First-principles data

Task: estimate the r²SCAN result for indium orthoniobate (space group Pnc2, orthorhombic) (at 600 K).
Answer: phonon thermal conductivity in the a direction inside one 100 nm grain 4.0 W/m-K, b-axis κph within one 100 nm crystallite 3.6 W/m-K and κL along c in a single 100 nm grain 2.7 W/m-K

Q: What does r²SCAN give for CaCuO2 (space group Cmmm, orthorhombic) (at 600 K)?
A: The phonon thermal conductivity in the a direction inside one 100 nm grain is 3.1 W/m-K, the b-axis κph within one 100 nm crystallite is 3.4 W/m-K and the κL along c in a single 100 nm grain is 3.1 W/m-K.